Simulation summary

TiGa₃O₆ (titanium gallium oxide) (R3) by r2SCAN (remark: another spin order may be lower) → net magnetic moment 0.99 μB per formula unit
ZnGa₄SnSi₃O₁₅ (P2₁/m) by HSE06 → net magnetic moment 0.00 μB per formula unit
HfNbCrN₃ (hafnium niobium chromium nitride) (P3m1) by PBE (remark: another spin order may be lower) → net magnetic moment 2.27 μB per formula unit
SrPdTe (strontium palladium telluride) (P2₁3) by r2SCAN → net magnetic moment 0.00 μB per formula unit
AgMgGaTe₃ (silver magnesium gallium telluride) (C222₁) by r2SCAN+rVV10 → net magnetic moment 0.00 μB per formula unit
RuWO5 (P-1) by r2SCAN+rVV10 → net magnetic moment 0.49 μB per formula unit
CoMnN₂ (cobalt manganese nitride) (R3̄m) by r2SCAN (remark: the magnetic order is undecided) → net magnetic moment 0.00 μB per formula unit
Sc3AlN (Pm-3m) by r2SCAN → net magnetic moment 0.00 μB per formula unit
Sr3PdO4 (Pmmm) by r2SCAN → net magnetic moment 0.00 μB per formula unit
CuZnAlWN₄ (I4̄) by HSE06 → net magnetic moment 0.00 μB per formula unit
NbSeO4 (Pnma) by HSE06+D3 → net magnetic moment 0.00 μB per formula unit
Sm₂SCl₄ (C2/c) by r2SCAN (remark: 4f moments left out) → net magnetic moment 0.00 μB per formula unit
rutile-type OsO₂ by r2SCAN → net magnetic moment 0.00 μB per formula unit
LiMgTi2TaC2O3 (P63mc) by r2SCAN → net magnetic moment 0.00 μB per formula unit
Cu3Au-type MnPt₃ by RPBE → net magnetic moment 4.18 μB per formula unit
intermetallic PuRhIn (P6̄2m) by HISS (remark: not the ground state) → net magnetic moment 5.33 μB per formula unit
AcNiC₂ (actinium nickel carbide) (Pmc2₁) by r2SCAN → net magnetic moment 0.00 μB per formula unit
MnRhPtAl (F-43m) by PBEsol+SOC (remark: another spin order may be lower) → net magnetic moment 4.51 μB per formula unit
LaCeOs₂As₂O₂ (P4mm) by r2SCAN → net magnetic moment 0.00 μB per formula unit
NbMoMn₃P₅ (niobium molybdenum manganese phosphide) (P3m1) by r2SCAN+rVV10 → net magnetic moment 2.14 μB per formula unit
stishovite (SiO2) (P42/mnm) by r2SCAN → net magnetic moment 0.00 μB per formula unit
ScTcSi (scandium technetium silicide) (P6̄2m) by r2SCAN → net magnetic moment 0.00 μB per formula unit
SrNb₂V₂O₁₁ (strontium niobium vanadium oxide) (R3̄m) by PBE+U → net magnetic moment 0.00 μB per formula unit
PdCl₂ (palladium chloride) (P4/mmm) by PBE → net magnetic moment 0.00 μB per formula unit